r2SCAN+U+rVV10 gives LVPF (space group #2) a density of 3.32 g/cm³ and an energy above competing phases of -5 meV/atom.
r2SCAN+rVV10 predicts that Hg2Zn2TeSe3 (space group #5) has a density of 6.94 g/cm³, an energy above competing phases of 47 meV/atom and a cohesive energy of 2.40 eV/atom.
r2SCAN+rVV10 gives CdZn2O3 (space group #44) a density of 6.21 g/cm³, an energy above competing phases of 57 meV/atom and a cohesive energy of 3.70 eV/atom.
r2SCAN+U predicts that HfV2O6 (space group Pbcn) has a density of 6.88 g/cm³ and an energy above competing phases of 19 meV/atom.
a learned potential predicts that amorphous Y/Ta-doped SiO2 (14 cation % Y and 9 cation % Ta) has a density of 3.045 g/cm³, a number density of 66.575 atoms/nm³ and a mean coordination of the cations of 4.396.
r2SCAN gives Mg4Sc5Hf3N12 (space group C2/m) a density of 6.36 g/cm³, an energy above competing phases of 79 meV/atom, a cohesive energy of 6.06 eV/atom and a states at Fermi level of 0.26 per eV per atom.
r2SCAN predicts that LiZr4TiGe4 (space group P4/m) has a density of 6.401 g/cm³, a mean distance to the nearest neighbour of 2.648 Å, a lattice constant a of 6.926 Å, a lattice constant c of 3.841 Å and a mean distance from the Li site to its 4 nearest neighbours of 2.759 Å.
PBEsol predicts that Ba2AlNi3Ge4 (space group C222) has a density of 6.468 g/cm³, a mean distance to the nearest neighbour of 2.552 Å, a lattice constant a of 5.953 Å, a lattice constant b of 11.27 Å, a lattice constant c of 5.879 Å and a mean distance from Al to its 4 nearest neighbours of 2.512 Å.
r2SCAN+U gives Ca2AgNi2(AsO4)3 (space group #14) a density of 4.84 g/cm³ and an energy above competing phases of -8 meV/atom.
r2SCAN+rVV10 gives amorphous Ga/Si-doped In2O3 (6 cation % Ga and 6 cation % Si) (remark: a learned potential made the glass) a density of 6.54 g/cm³.
r2SCAN+U gives KFe4Si3O12 (space group #1) a density of 3.57 g/cm³ and an energy above competing phases of 33 meV/atom.
r2SCAN predicts that Ag2ScAlO4 (space group #10) has a density of 5.91 g/cm³, an energy above competing phases of 48 meV/atom and a cohesive energy of 5.38 eV/atom.
a learned potential predicts that amorphous As26Si5S69 has a density of 2.576 g/cm³, a number density of 36.076 atoms/nm³ and a mean coordination of 2.360.
r2SCAN predicts that LiSrCaMg2AlN4 (space group C2/m) has a density of 3.44 g/cm³, an energy above competing phases of 53 meV/atom and a cohesive energy of 4.16 eV/atom.
r2SCAN+rVV10 gives V3Te4Se2 (space group #12) a density of 6.20 g/cm³.
r2SCAN+rVV10 predicts that amorphous Ga17Ge14Se57Te12 (remark: a learned potential made the glass) has a density of 4.61 g/cm³.